DFT results

Crystal; Symmetry; System; Method; Remark; Result
NbS₆Sn₂; R3̄; -; PBEsol+DMFT; -; "largest lasting moment of a d shell in the paramagnet 0.216 μB; largest instantaneous moment of a d shell 1.658 μB; mass enhancement of the quasiparticles 1.124"
K₆O₇Si₂; P2₁/c; chlorine-for-oxygen substitution (Cl_O), Wyckoff 4e, x = 0.43, y = 0.66, z = 0.63; r²SCAN with HSE06 band edges; -; emission width at 300 K (hole capture at charge 0) 0.98 eV
Nb₂PtTa₅; C2/m; -; DFT (r2SCAN); -; "plasma frequency 4.40 eV; rms Fermi velocity 4.17 ×10⁵ m/s; resistivity times mean free path 11.5 ×10⁻¹⁶ Ω m²; lowest plasma frequency 4.12 eV; highest plasma frequency 4.64 eV; resistivity times mean free path along best axis 10.4 ×10⁻¹⁶ Ω m²"
Pd4Ga3Ge; R3; -; DFT (r2SCAN); -; density of states within about 0.4 eV of the Fermi level 0.226 states/eV per atom
Br₅GeKPb; C2/c; -; r²SCAN+rVV10; -; "nearest neighbours (Ge–Br) 2.54 Å; nearest neighbours (Pb–Br) 2.94 Å; nearest neighbours (K–Br) 3.22 Å"
CsI₅In₂K₂; C2/m; -; DFT (r2SCAN); -; "mean electronic relative permittivity 3.783; long-wavelength refractive index (mean over directions) 1.945"
tetragonal tin monoxide; -; potassium–yttrium defect pair (K_Sn–Y_Sn); hybrid DFT (HSE06); shallow levels aren't counted; only stable charge 0 e
In0.25Al0.75Sb/InAs0.375Sb0.625 on InP0.5625Sb0.4375(001); -; -; HSE06 + spin-orbit coupling; a layer has next to no gap; "electron barrier from the first layer into the second -1.14 eV; hole barrier from the first layer into the second -0.229 eV; calculated first layer's gap 1.35 eV; calculated second layer's gap -0.0229 eV"